{"compound": "amorphous SiO2/predominantly crystalline HfO2 with an oxide layer of 50% bismuth and 50% rubidium", "method": "DFT (r2SCAN)", "remark": "a learned potential made the glass", "threshold shift [V]": -1.422, "added thickness [Å]": 3.035, "energy per cation from its crystalline oxide [eV]": -1.209}
{"compound": "amorphous SiO2/predominantly crystalline HfO2 with an oxide layer of 75% molybdenum and 25% germanium", "method": "DFT (r2SCAN)", "remark": "a learned potential made the glass", "threshold shift [V]": -0.179, "added thickness [Å]": 4.104, "energy per cation from its crystalline oxide [eV]": -0.004}
{"compound": "amorphous SiO2/HfO2 with an oxide layer of 50% Ga and 50% Pr", "method": "DFT (r2SCAN)", "remark": "a learned potential made the glass", "threshold shift [V]": -0.323, "added thickness [Å]": 2.42, "energy per cation from its crystalline oxide [eV]": -0.105}